DFT results

| formula | space group | method | result | measured |
|---|---|---|---|---|
| CsI | Fm-3m | GGA-PBEsol | shear modulus (Hill average) 4.45 GPa; Young's modulus (Hill average) 11.63 GPa; elastic constant C11 24.94 GPa; elastic constant C12 2.59 GPa; elastic constant C44 2.13 GPa | CsI (CsCl type, Pm-3m): shear modulus 7.24 GPa (298 K, Hill average of measured single-crystal constants, ultrasonic pulse); CsI (cubic, Pm-3m): Young's modulus 18 GPa (293 K, polycrystal average from single-crystal data) |
| TiZrHfN₃ | I4mm, No. 107 | PET-OMat-S (machine-learned potential) | shear modulus (Hill average) 137.9 GPa; Young's modulus (Hill average) 349.1 GPa; elastic constant C11 449.2 GPa; elastic constant C12 199.3 GPa; elastic constant C13 127.7 GPa; elastic constant C33 436.2 GPa | - |
| B3 ZnO | - | GGA-PBE | shear modulus (Hill average) 40.83 GPa; Young's modulus (Hill average) 110.9 GPa; elastic constant C11 156.7 GPa; elastic constant C12 116.2 GPa; elastic constant C44 65.11 GPa | ZnO (wurtzite, P63mc): shear modulus 44 GPa (ceramic), Young's modulus 124 GPa |
| Al₃GaAs₄ | P4̄3m, No. 215 | PET-OMAD-S (machine-learned potential) | shear modulus (Hill average) 36.62 GPa; Young's modulus (Hill average) 92.77 GPa; elastic constant C11 98.67 GPa; elastic constant C12 50.10 GPa; elastic constant C44 48.22 GPa; Poisson's ratio (Hill average) 0.267 | - |